According to DFT-r2SCAN, a randomly substituted solid solution of CaSnxZr1−xO3 (x = 0.625) (Pnma, No. 62) has a formation energy of -2.91 eV/atom.